Q: What does r2SCAN+rVV10 give for AgCuBrCl₂ (P-1, no. 2)?
A: The NN Cu–Cl separation is 2.27 Å, the NN Cu–Br separation is 2.44 Å and the NN Ag–Cl separation is 2.69 Å.

Q: What does HISS give for CoNi₃ (R-3m, no. 166) (+2.4% biaxial strain in the (0001) plane, other dimensions held)?
A: The net magnetic moment μ is 1.21 μB per atom.
In experiments on unstrained Co0.25Ni0.75 (alloy, fcc, Fm-3m), the saturation moment per atom is 0.876 μB (298 K).

Q: What does DFT-r2SCAN give for Mg₆Ni₅ (Immm, no. 71)?
A: The DOS at EF is 0.36 per eV per atom.

Q: What does r2SCAN+U give for MnTiO₃ (R3c, no. 161) (at 300 K)?
A: The third- to second-order force ratio F3/F2 in percent at classical thermal displacements is 15, the % of heat-carrying phonon scattering from 4ph processes is 6 and the percentage of κ_lat carried by phonon coherences is 7.

Q: What does r2SCAN+U give for ScCrO₄ (Cmm2, no. 35) (remark: without scattering by spins)?
A: The a-axis lattice thermal conductivity κ_lat at 300 K (r2SCAN+U, phonon BTE) is 7.27 W/(m·K), the lattice thermal conductivity along the b axis at 300 K (BTE, r2SCAN+U) is 5.21 W/(m·K), the lattice thermal conductivity along the c axis at 300 K (BTE, r2SCAN+U) is 5.14 W/(m·K), the largest principal value of the r2SCAN+U BTE lattice thermal conductivity tensor at 300 K is 7.27 W/(m·K) and the orientation-averaged κph at 300 K with all elements monoisotopic (Boltzmann transport, r2SCAN with a Hubbard U correction) is 5.88 W/(m·K).

Task: estimate the TM result for C6H8Tl2O4 (P-1).
Answer: calculated minimum vertical band gap 3.197 eV

Task: estimate the r2SCAN with HSE06 band edges result for an In monovacancy (VIn) in In₃GaN₄ (Cm, no. 8) (site 2a at 0 0 0, in equilibrium with the phases into which the crystal would decompose) (remark: further charges may be stable).
Answer: E_f(q = +3, EF = E_VBM) 2.50 eV, E_f(q = +2, EF = E_VBM) 3.20 eV, E_f(q = +1, EF = E_VBM) 4.09 eV and E_f(q = 0, EF = E_VBM) 5.10 eV

Task: estimate the DFT-r2SCAN result for Ba₆O₅F (C2/m, no. 12).
Answer: volume 21.2 Å3/atom

Q: What does r2SCAN+DMFT at 600 K with a fixed double counting, paramagnetic give for Co₅Ge₃ (C2/c, no. 15)?
A: The paramagnetic DMFT band gap is 0.0 eV, the maximum DMFT instantaneous local moment √⟨m_z²⟩ is 1.44 μB and the maximum persistent local moment μ_loc (one Cartesian component, paramagnetic DMFT) is 0.36 μB.

Task: estimate the DFT-r2SCAN result for AgTh2(PO4)3 (Cc).
Answer: hull distance 0.0 meV per atom, cohesive energy of the solid 6.20 eV/atom, crystal density 5.95 g/cm^3 and DFT+SOC formation energy -2.918 eV/atom

Task: estimate the DFT-r2SCAN result for V₅Ga₂C₃ (R-3m, no. 166) (remark: metallic, and in good metals electrons carry most of the heat).
Answer: bulk/shear modulus ratio 1.43, vl 7.87 km s⁻¹, S-wave velocity VS 4.73 km s⁻¹, mean sound speed 5.24 km s⁻¹, Debye temperature 697 K and minimum phonon thermal conductivity 1.9 W/(m·K)

Q: What does GW (G0W0 from r2SCAN) give for La₃PdGa₅O₁₄ (P321, no. 150)?
A: The calculated Eg (direct) is 4.12 eV, the quasiparticle weight at the valence band maximum is 0.75, the quasiparticle weight at the conduction band minimum is 0.77, the calculated electronic band gap Eg with SOC included is 3.99 eV and the calculated lowest direct energy gap with spin–orbit effects is 4.10 eV.

Task: estimate the r2SCAN+U result for Na2CoCl4 (Pnma) (at 300 K).
Answer: κ_lat 1.0 W/(m·K), lattice thermal conductivity κl in the absence of isotopic disorder 1.0 W/(m·K), κph with boundary scattering for 100 nm grains 0.88 W/(m·K), lattice contribution to the thermal diffusivity 0.65 mm²/s, CV per unit volume 1.56 MJ/(m³ K) and heat-capacity-weighted anharmonic linewidth (% of frequency) 5.7

Q: What does DFT-r2SCAN give for Y2CoGe2 (C2/m)?
A: The occupation n_4d per Y atom is 2.1, the yttrium 4d band centre (filled states only, Fermi level at zero) is -2.28 eV, the occupation n_3d per Co atom is 7.9, the cobalt 3d band centre (filled states only, Fermi level at zero) is -1.89 eV, the occupation n_4s per Ge atom is 1.4 and the germanium 4s band centre (filled states only, Fermi level at zero) is -8.87 eV.

Task: estimate the r2SCAN shifted to the HSE06 gap result for Ra₂CuScO₄ (P4/mmm, no. 123).
Answer: n(0) 2.06, electronic contribution to the dielectric constant 4.23, real refractive index (589 nm) 2.12, static electronic birefringence 0.036, refractive-index anisotropy at 589 nm 0.044 and νd 22

Q: What does r2SCAN+rVV10 give for CsCeMnTe3 (Cmcm)?
A: The calculated Eg (direct) is 0.97 eV and the calculated electronic band gap Eg with SOC included is 0.93 eV.